Calculated properties

compound, space group, system, functional, result
Ba6Sn7S20, "C2/c, #15", -, r2SCAN+rVV10, minimum Sn–S interatomic distance 2.34 angstrom; minimum Ba–S interatomic distance 3.09 angstrom
K2Nd2IrO7, "R-3c, #167", -, r2SCAN, C11 125 GPa; C12 53.5 GPa; C13 62.2 GPa; C33 185 GPa; C44 45.9 GPa; C14 0.4 GPa
SrP7, "P2_1/c, #14", "(001) face, P-terminated, with Sr beneath, from the bulk band edges", r2SCAN, CBM depth below vacuum 3.26 eV
CdZn3S2Se2, "Pm, #6", -, HISS, theoretical maximum bandgap in the neighbourhood of the Fermi energy 2.853 eV; theoretical occupied-unoccupied gap 2.853 eV
Cs2TlCu2Cl6, "C2/m, #12", -, r2SCAN+U+rVV10, 5p orbital population per Cs atom (occupied states) 6.0; mean energy of the filled cesium 5p states measured from the Fermi level -7.83 eV; 6s orbital population per Tl atom (occupied states) 1.6; mean energy of the filled thallium 6s states measured from the Fermi level -4.46 eV; 6p orbital population per Tl atom (occupied states) 1.1; 3d orbital population per Cu atom (occupied states) 9.8
InAlO3, "Pnma, #62", -, r2SCAN, C44 123 GPa; C55 98.4 GPa; C66 137 GPa
BiMnO3, P63cm, (10-10) surface, r2SCAN+rVV10, surface formation energy 0.34 J m⁻²
PuIn3, "Pm-3m, #221", "(110) face, terminated by a half-occupied layer of In, with PuIn beneath", r2SCAN, local moment on the plutonium atoms nearest the surface 5.35 μB
Ni2Mn3O8, "P4_32_12, #96", -, r2SCAN, K_0 155 GPa
Ca3SiN3F, C2/c, -, r2SCAN, K_0 97 GPa
CaRh2GaP, I4mm, -, r2SCAN, Re(ε) at 633 nm 0.92; ε_2 at 633 nm 20
Cs2TiSnW2O8(AsO4)2, P1, (101) surface, r2SCAN, surface formation energy 0.41 J m⁻²